Computed values

We ran DFT (r2SCAN) on GeO4Ti [P21/c] and found that its wavenumber of the lowest-lying optical phonon at the Brillouin zone centre (negative if imaginary) is 67.09 1/cm, its mean phonon thermal conductivity κ_ph at a temperature of 300 K is 9.228 W m-1 K-1 and its lattice thermal conductivity (κ_xx + κ_yy + κ_zz)/3 at 300 K with one isotope per element is 9.310 W m-1 K-1.

We ran DFT (r2SCAN) on AlPdRhZn [P4mm] and found that its colour parameter L* is 76, its a* coordinate in CIELAB color space is -1, its b* value is 6 and its C*_ab is 6.

We ran hybrid DFT (HSE06) on C2NRe9 [P-62m] and found that its E_form is -0.1 eV atom⁻¹.

We ran DFT (PBEsol) on N5VW3 [Cm] (on the lattice of Nb3VN5) and found that its calculated VBM–CBM gap is 0.0 eV.

We ran DFT (r2SCAN) on Ca2Pt3Sb [R-3m] and found that its small-sphere absorption in water over the 400–700 nm range is 25 μm²/μm³ and its small-sphere absorption in water over the 700–1350 nm range is 5.0 μm²/μm³.

When uklonskovite (NaMg(SO4)F·2H2O) is calculated with DFT (r2SCAN), the C46 is -10.2 GPa.

We ran r²SCAN+SOC on LiY2AgTe4 [P2/m] and found that its hole-band spin splitting is 0.00 meV, its VB spin-splitting coefficient α is 0.00 eV Å, its energy separation of the spin-split conduction bands is 0.00 meV and its k-linear conduction-band spin-splitting coefficient is 0.00 eV Å.

When NpRb3Se6Y2 [C2/m] is calculated with r²SCAN+rVV10, the rubidium 4p occupation number per atom is 6.0, the occupied Rb 4p band centre relative to the VBM is -11.55 eV, the yttrium 4d occupation number per atom is 1.7, the neptunium 6d occupation number per atom is 1.9, the neptunium 5f occupation number per atom is 4.2 and the occupied Np 5f band centre relative to the VBM is -0.32 eV.

We ran DFT (r2SCAN) on Si3Tc2Zn [Amm2] and found that its calculated dE_g/d ln V is 1.90 eV, its pressure derivative of the band gap is -8.7 meV per GPa and its calculated dE_g^dir/d ln V is 0.22 eV.

When Al2Ge2Tm [P-3m1] is calculated with r²SCAN with the coupling to phonons, the γ (r2SCAN, with SOC correction if any) is 4.09 mJ/(mol K²).

When Zr5Ge2As [I4/mcm] is calculated with DFT (r2SCAN), the imaginary part of the interband dielectric function at 3 eV is 13 and the imaginary part of the interband dielectric function at 5 eV is 13.

We ran an optimally tuned hybrid (PBE-based, from HSE06's permittivity, with a spin-orbit correction) on CdO3Zn2 [Imm2] (permittivity: HSE06) and found that its calculated optimally tuned hybrid-functional separation between the lowest direct gap and the fundamental gap is 0.00 eV.

When Ru5Si3 [Pbam] is calculated with DFT (r2SCAN), the net magnetic moment μ is 0.0 μB per atom.

When Ca2LaRu [Pnma] is calculated with DFT (r2SCAN), the site-projected magnetic moment of Ru is 0.09 Bohr magnetons.

We ran r²SCAN with HSE06 band edges on C on O's site in La4SiO8 [Pnma] (site 4c at 0.34 0.25 0.76) (remark: further charges may be stable) and found that its emission bandwidth at 300 K for electron capture by a center of charge +3 is 0.76 eV.

When the F_Se defect in BaO2Se2SrZn2 [P3m1] (site 1a at 0 0 0.7, in the growth that favours it most) is calculated with r²SCAN with HSE06 band edges (remark: further charges may be stable), the formation energy at the VBM for charge state +1 is -0.21 eV and the formation energy at the VBM for charge state -1 is 4.60 eV.